DFT results

TM predicts that TiVInC [P63mc] has a unit cell volume (8 atoms) of 111.0 Å³.
DFT-r2SCAN predicts that Sc4Pt2Ga5 [P2/m] has a unit cell volume of 200.9 Å³ and a number of atoms in the cell of 11.
rev-vdW-DF2 gives LaRh3Ga2 [P6/mmm] a unit cell volume (6 atoms) of 105.1 Å³.
GFN1-xTB (tight binding) gives Ga2AlAs3 [I-4m2] a unit cell volume of 278.6 Å³ and a number of formula units Z of 2.
PET-OMat-S (machine-learned potential) predicts that Ru7PtNi2 [P3m1] has a unit cell volume of 134.9 Å³, a number of atoms in the cell of 10 and a volume per atom of 13.49 Å³.
DFT-r2SCAN predicts that MnGaB [Cmmm] has a unit cell volume (12 atoms) of 129.4 Å³ and a volume per atom of 10.78 Å³.
SevenNet-0 (machine-learned potential) predicts that CaInAlSe4 [I-4] (remark: doubtful: it relaxed to a cell whose proportions differ from the given one's by over 8%) has a unit cell volume (14 atoms) of 439.2 Å³.
MACE-MPA-0 (machine-learned potential) gives AuGaS2 [P3m1] a unit cell volume of 90.01 Å³ and a number of atoms in the cell of 4.
DFT-r2SCAN gives Pd3Au2Ga2 [C2/m] a unit cell volume of 225.4 Å³, a number of atoms in the cell of 14 and a volume per atom of 16.10 Å³.
DFT-r2SCAN gives V3Ir [Fm-3m] a unit cell volume of 213.9 Å³, a number of formula units Z of 4 and a volume per atom of 13.37 Å³.
DFT-PBEsol predicts that BaSrPd2Al4 [Amm2] has a unit cell volume (16 atoms) of 364.7 Å³.
DFT-PBEsol predicts that HfTa2Ge2Si4 [C222] has a unit cell volume (18 atoms) of 273.8 Å³.